Simulation summary

1. NdPt2H2 [P6/mmm, hexagonal]: r2SCAN cell volume V 68.80 Å³, number of formula units Z 1
2. Ir5Ni [Amm2, orthorhombic]: PBEsol conventional cell volume 163.4 Å³, number of atoms in the cell 12, volume per atom 13.61 Å³
3. LuAg2In [Fm-3m, cubic]: PBE unit cell volume 333.8 Å³, number of atoms in the cell 16, volume per atom 20.86 Å³
4. BaHfO2F2 [R3m, rhombohedral]: PBE (remark: doubtful) conventional cell volume (hexagonal axes, 18 atoms) 268.2 Å³, volume per atom 14.90 Å³